First-principles data

C₁₀H₁₂BN₃O₂ (No. 7) by r2SCAN+rVV10 → volume 8.6 Å³/atom
FePdNi₂N (No. 123), substitutional Mn impurity at the Fe site (Mn_Fe), 1 in 6 by SevenNet-l3i5 (machine-learned potential) → substitution energy -0.19 eV